Computed values

Zn<sub>2</sub>TeO<sub>5</sub> [C2/c], calculated at 600 K; r²SCAN; cubic forces at classical thermal displacements percent of harmonic: 20; four phonon percent of heat carrying phonons scattering: 25; tunnelling percent of conductivity: 35
IrK2Cl2Br4 [C2/m], (001) surface plane, 5.8 Å film; GGA-PBEsol; magnetic moment: 0.1 μB/atom
neodymium manganite [Pnma]; r2SCAN+U; nearest neighbours (Mn–O): 1.92 Å; nearest neighbours (Nd–O): 2.37 Å
MnRh5Ir2 [I4/mmm]; r²SCAN; volume: 14 Å³/atom
YAg<sub>2</sub>Si<sub>2</sub> [I4/mmm], As in dilute solid solution; r²SCAN (remark: it replaces Si; with a chemical potential of -0.17 eV for the replaced atom); heat of solution from its element: -0.22 eV
FrRb<sub>2</sub>At<sub>3</sub> [P-3m1]; r2SCAN+rVV10; electron mass (in the ab plane): 0.29 m_e; electron mass (along c): 0.28 m_e
BaAg<sub>5</sub> [F-43m]; BLYP; formation energy: -0.2 eV/atom
Pb<sub>3</sub>Sn<sub>4</sub>S<sub>8</sub> [C2/m]; r2SCAN+rVV10; electrons per atom (filled shells, Pb 6s): 1.9; band centre from the Fermi level (filled shells, Pb 6s): -7.79 eV; electrons per atom (filled shells, Pb 6p): 1.5; electrons per atom (filled shells, Sn 5s): 1.7; band centre from the Fermi level (filled shells, Sn 5s): -6.48 eV; electrons per atom (filled shells, Sn 5p): 1.7
Zr<sub>2</sub>Rh<sub>3</sub>Zn<sub>2</sub> [C2/m]; r²SCAN; quadrupole coupling size (Zn): 16.8 MHz; highest NQR line (Zn): 4.83 MHz
ScCu<sub>8</sub>Zn<sub>4</sub> [I4/mmm]; r²SCAN; interband ε2 (0.5 eV): 110; interband ε2 (0.75 eV): 81; interband ε2 (1 eV): 51; interband ε2 (1.25 eV): 27; interband ε2 (1.5 eV): 18; interband ε2 (2 eV): 11
Ga<sub>4</sub>SnO<sub>7</sub> [Pmn2<sub>1</sub>], Ga-on-Sn antisite defect, growth conditions giving the lowest defect formation energy; r2SCAN with HSE06 band edges; formation energy with Fermi level at valence band top (charge +1): -0.33 eV; formation energy with Fermi level at valence band top (charge 0): 1.79 eV; formation energy with Fermi level at valence band top (charge -1): 4.30 eV
Hf3IrAl3Si2 [P-62m]; r²SCAN; nearest neighbours (Ir–Al): 2.54 Å; nearest neighbours (Al–Si): 2.55 Å; nearest neighbours (Hf–Ir): 2.79 Å
K<sub>4</sub>Al<sub>2</sub>Nb<sub>11</sub>O<sub>20</sub>F [I4/mmm]; r²SCAN; field gradient Vzz (K): 1.28 ×10²¹ V/m²; field gradient's asymmetry (K): 0.10; quadrupole coupling size (K): 1.87 MHz; highest NQR line (K): 0.935 MHz; field gradient Vzz (Al): -0.60 ×10²¹ V/m²; field gradient's asymmetry (Al): 0.00
K<sub>2</sub>AgSb [Cmcm]; HSE06 + spin-orbit coupling; undoped Seebeck coefficient (a, 900 K): -638 μV/K; undoped Seebeck coefficient (b, 900 K): -372 μV/K; undoped Seebeck coefficient (c, 900 K): -834 μV/K
La6In2ON [Fm-3m]; r2SCAN+rVV10; bulk modulus: 72 GPa
BaSrIn [F-43m]; rev-vdW-DF2; density of states within about 0.2 eV of the Fermi level: 1.302 states/eV per atom; mean Fermi velocity: 2.238 10⁵ m/s
Y<sub>2</sub>In<sub>2</sub>Se<sub>5</sub>S [Cm], uniaxial strain ∥ [001]: -4.5%, transverse dimensions constant; rVV10; lowest optical phonon at the zone centre (negative if imaginary): 27.48 cm⁻¹
lanthanum gallate [Imma]; r2SCAN shifted to the HSE06 gap; refractive index at 589 nm (along a): 2.09; refractive index at 589 nm (along b): 2.09; refractive index at 589 nm (along c): 2.13
HgZn<sub>4</sub>Se<sub>2</sub>Te<sub>3</sub> [R3m], uniaxial strain ∥ [11-20]: +2.4%, transverse dimensions constant; GGA-PBEsol; lowest optical phonon at the zone centre (negative if imaginary): 20.47 cm⁻¹
AuGaS2 [Pc]; HSE; theoretical band gap: 2.0 eV
Na<sub>2</sub>AgPuBr<sub>6</sub> [P2<sub>1</sub>/c]; r2SCAN+U; magnetisation: 0.20 T
HfVGe<sub>4</sub> [C2/m]; r²SCAN (remark: without LO-TO splitting); highest zone-center phonon: 244 cm-1
Bi<sub>2</sub>RuO<sub>5</sub>(O<sub>2</sub>) [P-1]; r2SCAN+rVV10; magnetic moment: 0.1 μB/atom
LiPa2Br11 [Ibam]; r2SCAN+rVV10; mean Bader charge (Li): 0.92 e; mean Bader charge (Pa): 2.42 e; mean Bader charge (Br): -0.52 e